orthorhombic CsCeCl4 (Cmcm, No. 63) by r²SCAN+U -> V/N 39.4 Å³/atom
sulvanite-type copper vanadium telluride, hydrogen interstitial defect (H_i) by r²SCAN+rVV10 with HSE06 band edges -> no-phonon line energy for hole trapping by the defect in charge state 0 0.56 eV, relaxation energy E_rel (hole capture, initial charge 0) 0.46 eV
YOF (P21/c), neutral F vacancy, F-rich by DFT-r2SCAN -> formation energy before relaxation 6.88 eV, total moment difference (final − initial) 1 μ_B
monoclinic AlSc6InN8 (C2/m, No. 12) by DFT-r2SCAN -> formation enthalpy -1.77 eV per atom
rhombohedral CaTiAs2 (R-3m, No. 166) by DFT-r2SCAN -> σ_abs/V for a small spherical nanoparticle in water at λ = 400–700 nm 14 μm²/μm³, σ_abs/V for a small spherical nanoparticle in water at λ = 700–1350 nm 5.9 μm²/μm³
monoclinic ZnN2H4Te (P2_1, No. 4) by r²SCAN and r²SCAN+rVV10 -> εs 6.1
SrLaCoO4 (I4mm), at 300 K by r²SCAN+U -> frequency at 50% cumulative lattice thermal conductivity 68 cm⁻¹, frequency at 90% cumulative lattice thermal conductivity 246 cm⁻¹
orthorhombic CsNaMoO4·2H2O (P2_12_12_1, No. 19) by DFT-HSE06 -> computed energy band gap 6.22 eV
orthorhombic YIrCu (Imma, No. 74) by DFT-r2SCAN -> G 54.6 GPa, E 147 GPa, Poisson ratio 0.34, mass density 11.2 g/cm3, bulk modulus B 153 GPa, Ranganathan–Ostoja-Starzewski anisotropy index 0.62
c-boron nitride, beryllium-hydrogen pair (Be_B–H_i) by DFT-r2SCAN -> charge-state transition level (0/2−) referenced to the VBM 4.34 eV
rhombohedral BaCu (R-3m, No. 166) by r²SCAN+rVV10 -> elastic constant C11 42.5 GPa, elastic constant C12 14.0 GPa, elastic constant C13 8.3 GPa, elastic constant C33 26.9 GPa, elastic constant C44 3.7 GPa, elastic constant C14 1.7 GPa
Pd5Cu3 (Fmmm) by DFT-r2SCAN -> formation enthalpy -0.07 eV per atom
rhombohedral Na3Sn2ClF6 (R-3c, No. 167) by DFT-r2SCAN -> root-mean-square displacement of Na along one axis at 298 K 0.144 Å, root-mean-square displacement of Sn along one axis at 298 K 0.137 Å, root-mean-square displacement of Cl along one axis at 298 K 0.195 Å, root-mean-square displacement of F along one axis at 298 K 0.151 Å
Fm-3m Ni(100) on Pnma NdBO3(101) by r²SCAN+rVV10 -> minimum distance across the interface d_min 1.98 Å, interface dipole Δ 1.93 eV
monoclinic CaAl2SiO6 (Cc, No. 9), substitutional phosphorus on the silicon site (P_Si) by r²SCAN with HSE06 band edges -> charge-state transition level (+/−) referenced to the VBM 4.71 eV, charge-state transition level (+/−) under the CBM 1.94 eV
cubic K2MgPuO6 (Fm-3m, No. 225) by DFT-r2SCAN -> convex hull distance ΔE_hull 99 meV per atom, cohesive energy 4.60 eV per atom, mass density 5.42 g/cm3, ΔHf (incl. SOC) -2.310 eV per atom